Computed values

With rev-vdW-DF2, we obtain for Pd2CoSn (F-43m) (remark: another spin order may be lower) a M_tot of 1.20 μB per formula unit. Calculations on Re2Al (I4/mmm) with DFT-r2SCAN yield a M_tot of 0.00 μB per formula unit. With DFT-r2SCAN, we obtain for Mn2FeRhSi (P2_1) a M_tot of 6.48 μB per formula unit. With DFT-r2SCAN, we obtain for CrS (P4/nmm) a M_tot of 0.00 μB per formula unit. Calculations on OsAsP (P2/m) with r2SCAN+rVV10 yield a M_tot of 0.00 μB per formula unit. Calculations on Co5NiPt2 (Amm2) with DFT-r2SCAN yield a M_tot of 11.15 μB per formula unit. Calculations on Ti3HgN (Pm-3m) with DFT-PBE yield a M_tot of 0.82 μB per formula unit. Calculations on MnHfF6 (R-3) with DFT-PBEsol (remark: other calculations of this phase find no net moment) yield a M_tot of 5.00 μB per formula unit.